{"compound": "CoZn2Te3", "space_group": "Imm2", "method": "MACE-MPA-0 (machine-learned potential)", "unit cell volume (12 atoms) [Å³]": 337.9}
{"compound": "CsAgO", "space_group": "I4/mmm", "method": "r2SCAN+rVV10", "unit cell volume (24 atoms) [Å³]": 629.0}
{"compound": "CsLiO₂Cl", "space_group": "Cm", "method": "PBEsol", "unit cell volume [Å³]": 232.4, "number of formula units Z": 2}
{"compound": "calcium chromite", "space_group": "Pmmn", "method": "r2SCAN+U", "unit cell volume (Z = 4) [Å³]": 327.6}
{"compound": "MoIrGe", "space_group": "Imma", "method": "r2SCAN", "unit cell volume (Z = 4) [Å³]": 178.3}
{"compound": "AlMoReO₈", "space_group": "P3m1", "method": "LDA", "unit cell volume (Z = 1) [Å³]": 153.7}
{"compound": "Na₆ZnSn₂", "space_group": "C2/m", "method": "r2SCAN", "unit cell volume (18 atoms) [Å³]": 500.8}
{"compound": "ScGaAl₂O₆", "space_group": "P3̄m1", "method": "PBEsol", "unit cell volume (10 atoms) [Å³]": 99.75}
{"compound": "LiBiS₂", "space_group": "Fd3̄m", "method": "r2SCAN", "unit cell volume (Z = 16) [Å³]": 1382}
{"compound": "SnGe₂Si₅", "space_group": "I4̄2m", "method": "r2SCAN", "unit cell volume [Å³]": 357.5, "number of formula units Z": 2}
{"compound": "Sn2LaPt", "space_group": "Cmcm", "method": "HSE06", "unit cell volume (Z = 4) [Å³]": 390.1}
{"compound": "PtZn₂Au", "space_group": "P4/mmm", "method": "r2SCAN", "unit cell volume [Å³]": 59.71, "number of formula units Z": 1, "volume per atom [Å³]": 14.93}
{"compound": "Co₂Ni", "space_group": "Pnma", "method": "r2SCAN", "unit cell volume [Å³]": 128.2, "number of atoms in the cell": 12}
{"compound": "LiO₂Br", "space_group": "Cmcm", "method": "MACE-MPA-0+D3(BJ) (machine-learned potential)", "unit cell volume [Å³]": 233.7, "number of formula units Z": 4}
{"compound": "Li4Zn3Si2O8(O2)", "space_group": "C2221", "method": "r2SCAN", "unit cell volume [Å³]": 792.7, "number of formula units Z": 4, "volume per atom [Å³]": 10.43}
{"compound": "Cd₄SeTe₃", "space_group": "Pmm2", "method": "N12", "unit cell volume [Å³]": 264.2, "number of formula units Z": 1}